formula & space group & system & functional & result \\
\hline
Ta3VSe6 & No. 182 & - & r²SCAN & ΔEf -1.01 eV per atom \\
Mg6MnSe8 & No. 225 & 600 K & r²SCAN & median mean free path (MFP) of heat-conducting phonons 11 nm; median group velocity of heat-carrying phonons 2.4 km s⁻¹; median lifetime of heat-carrying phonons 4.2 ps \\
ScPtZn4 & No. 191 & - & r²SCAN & density of states at the Fermi energy including spin-orbit interaction 0.39 per eV per atom; atomisation energy per atom including spin-orbit effects 3.00 eV per atom \\
La2CuGa7 & No. 99 & - & r²SCAN & R(450 nm) 60 %; R(550 nm) 61 %; R(633 nm) 62 %; R(650 nm) 61 % \\
bcc chromium metal & - & 600 K & r²SCAN & median mean free path (MFP) of heat-conducting phonons 110 nm; median group velocity of heat-carrying phonons 3.3 km s⁻¹; median lifetime of heat-carrying phonons 21 ps \\
La2Cu3Zn5 & Ibam & - & r²SCAN & La 5d PDOS at EF (states/eV/La atom) 1.10; La 4f PDOS at EF (states/eV/La atom) 0.12; Cu 3d PDOS at EF (states/eV/Cu atom) 0.080; Zn 3d PDOS at EF (states/eV/Zn atom) 0.010 \\
t-ZrO2 (100)/SiO2 (001) (P41212), coincidence cell 3 & - & - & r2SCAN+rVV10 with HSE06 band edges & VBO (ZrO2 relative to SiO2) 0.614 eV; CBO (ZrO2 relative to SiO2) -1.25 eV \\
Be2SeS & No. 115 & 300 K & r²SCAN & force from third-order IFCs as % of that from second-order IFCs at classical thermal displacements 16; 4ph percentage of the scattering rate of heat-carrying modes 4; percentage of κ_lat carried by phonon coherences 0.00 \\